Calculated properties

According to hybrid DFT (HSE06), monoclinic C4H14Al2N2O10P2 [P21/c, No. 14] has a calculated band gap of 7.16 eV.
At the hybrid DFT (HSE06) level, BeCdSi2Bi4 [I-4] shows a calculated band gap of 0.00 eV.
According to DFT (r2SCAN), rhombohedral Ba3Lu3IrO9 [R3, No. 146] has a calculated band gap of 2.11 eV.
According to hybrid DFT (HSE06), a random alloy of La1.25Gd0.75O3 [P-3m1] has a calculated band gap of 5.39 eV.
At the hybrid DFT (HSE06) level, tetragonal Fr2EuH4 [I4/mmm, No. 139] shows a calculated band gap of 1.84 eV.
According to rVV10, monoclinic V2SnPt2Te10 [Cm, No. 8] has a calculated band gap of 0.00 eV.
At the hybrid DFT (HSE06) level, monoclinic FeSn2O2Cl2 [C2/m, No. 12] shows a calculated band gap of 2.81 eV.
At the hybrid DFT (HSE06) level, monoclinic Na2ZnS2 [P21/c, No. 14] shows a calculated band gap of 3.47 eV.
At the DFT (LDA) level, Sc2TeS [R3m] (+1% biaxial strain in the (10-10) plane) shows a calculated band gap of 0.00 eV.
At the DFT (LDA) level, tetragonal ScRhGa5 [P4/mmm, No. 123] shows a calculated band gap of 0.00 eV.
At the DFT (r2SCAN) level, cubic Ba4As2Se [Fd-3m, No. 227] shows a calculated band gap of 1.30 eV.
According to GW (G₀W₀@r²SCAN), tetragonal CsRbHgTe [P4222, No. 93] has a calculated band gap of 2.91 eV.